Simulation summary

Task: estimate the r2SCAN meta-GGA result for Ca8Rh2Pd (space group Cm).
Answer: energy above the convex hull 71 meV per atom, cohesive energy (E_coh) 3.18 eV per atom, density of states at the Fermi level 0.61 per eV per atom, band-structure Sommerfeld coefficient γ_band 15.8 mJ/(mol K²) and theoretical density 3.22 g cm⁻³

Q: What does r2SCAN meta-GGA give for amorphous Ni51Ta24Zr14P11 (remark: a learned potential made the glass)?
A: The density of states at the Fermi level is 0.69 per eV per atom and the Sommerfeld parameter γ without mass enhancement is 1.9 ×10⁻⁴ k_B/K per atom.

Q: What does r2SCAN+U give for Sr3Fe2O5Cl2 (space group I4/mmm)?
A: The heat capacity Cv at 50 K is 58 J/(mol K), the heat capacity Cv at 100 K is 139 J/(mol K), the heat capacity Cv at 200 K is 222 J/(mol K), the heat capacity Cv at 298 K is 257 J/(mol K), the heat capacity Cv at 600 K is 287 J/(mol K) and the heat capacity Cv at 1000 K is 294 J/(mol K).

Q: What does r2SCAN meta-GGA give for CaNi6Sn6 (space group Immm)?
A: The energy above the convex hull is 73 meV per atom, the cohesive energy (E_coh) is 4.05 eV per atom, the density of states at the Fermi level is 0.59 per eV per atom, the band-structure Sommerfeld coefficient γ_band is 18.1 mJ/(mol K²), the theoretical density is 8.53 g cm⁻³ and the E_form (SOC) is -0.232 eV per atom.

Task: estimate the r2SCAN meta-GGA result for Mg2Pd9Pt (space group P4/mmm).
Answer: energy above the convex hull 26 meV per atom, cohesive energy (E_coh) 4.16 eV per atom, density of states at the Fermi level 1.21 per eV per atom, band-structure Sommerfeld coefficient γ_band 34.3 mJ/(mol K²), theoretical density 11.03 g cm⁻³ and E_form (SOC) -0.325 eV per atom

Q: What does r2SCAN meta-GGA give for Pd6BeSb2 (space group P-62m)?
A: The energy above the convex hull is 7 meV per atom, the cohesive energy (E_coh) is 4.19 eV per atom, the density of states at the Fermi level is 0.26 per eV per atom, the band-structure Sommerfeld coefficient γ_band is 5.49 mJ/(mol K²), the theoretical density is 10.47 g cm⁻³ and the E_form (SOC) is -0.465 eV per atom.

Task: estimate the r2SCAN meta-GGA result for rock-salt HfN (space group Fm-3m).
Answer: heat capacity Cv at 50 K 9.4 J/(mol K), heat capacity Cv at 100 K 20.0 J/(mol K), heat capacity Cv at 200 K 32.6 J/(mol K), heat capacity Cv at 298 K 39.8 J/(mol K), heat capacity Cv at 600 K 47.0 J/(mol K) and heat capacity Cv at 1000 K 48.8 J/(mol K)
Measurements on HfN (Fm-3m) find a heat capacity of 39.4 J/(mol K) (298.15 K).

Q: What does r2SCAN, harmonic give for Mg3ZnSe4 (space group I-42m)?
A: The entropy of lattice vibrations at 298 K at the r2SCAN level is 265.6 J/(mol K), the highest zone-centre mode frequency from r²SCAN, neglecting LO–TO splitting is 309 cm⁻¹, the largest imaginary phonon frequency (r2SCAN, given as negative, 0 if none) is 0 cm⁻¹, the r2SCAN frequency of the lowest optical mode at Γ (negative values denote imaginary frequencies) is 81 cm⁻¹, the avg. phonon freq. (DFT, r2SCAN) is 182 cm⁻¹ and the r2SCAN zero-point vibrational energy is 33.8 meV per atom.

Task: estimate the r2SCAN meta-GGA result for Ca4GaSi3 (space group Pmm2).
Answer: energy above the convex hull 0.0 meV per atom, cohesive energy (E_coh) 3.76 eV per atom, density of states at the Fermi level 0.22 per eV per atom, band-structure Sommerfeld coefficient γ_band 4.08 mJ/(mol K²) and theoretical density 2.68 g cm⁻³

Q: What does r2SCAN meta-GGA give for Sc2W4Ga3C3 (space group C2/c)?
A: The energy above the convex hull is 28 meV per atom, the cohesive energy (E_coh) is 6.30 eV per atom, the density of states at the Fermi level is 0.42 per eV per atom, the band-structure Sommerfeld coefficient γ_band is 11.8 mJ/(mol K²), the theoretical density is 10.59 g cm⁻³ and the E_form (SOC) is -0.343 eV per atom.

Q: What does PBEsol+DMFT give for Ta5V3N6 (space group C2/m)?
A: The Sommerfeld coefficient γ is 22.06 mJ/(mol K²).

Task: estimate the r2SCAN meta-GGA result for Lu5Co4Si14 (space group P21/c).
Answer: energy above the convex hull 0.0 meV per atom, cohesive energy (E_coh) 5.21 eV per atom, density of states at the Fermi level 0.27 per eV per atom, band-structure Sommerfeld coefficient γ_band 14.7 mJ/(mol K²) and theoretical density 7.05 g cm⁻³